| compound | space group | method | lowest optical-branch frequency at the BZ center (negative for an imaginary mode) [cm⁻¹] |
|---|---|---|---|
| Rb2Na2HgP2 | #166 | DFT-PBEsol | 37.57 |